Computed values

r2SCAN-L predicts that Ir4Ga3Al in P4/mmm has a volume of the unit cell of 111.9 Å³ and a number of formula units Z of 1.